DFT results

Compound & Space group & Case & Functional & Remark & Result \\
\hline
DyBi2O4I & P4/mmm & Eu on Bi's site & r2SCAN with HSE06 band edges & further charges may be stable & unpaired electrons (charge 0) 6; unpaired electrons (charge -1) 7 \\
SrAg2Ga3 & Cmcm & - & r2SCAN meta-GGA & - & colour CIELAB (L*) 84; colour CIELAB (a*) -1; colour CIELAB (b*) -1; colour CIELAB (C*) 2 \\
Ca2Au3AlGe4 & P-4m2 & - & r2SCAN meta-GGA & - & permittivity at 633 nm (ε1) 4.2; permittivity at 633 nm (ε2) 20 \\
trigonal Zr$_{3}$Fe$_{8}$Ga & P3m1, No. 156 & - & r2SCAN meta-GGA & - & states at the Fermi level per eV per atom of its element (Zr 4d) 0.43; states at the Fermi level per eV per atom of its element (Fe 3d) 0.52; states at the Fermi level per eV per atom of its element (Ga 4s) 0.028; states at the Fermi level per eV per atom of its element (Ga 4p) 0.30 \\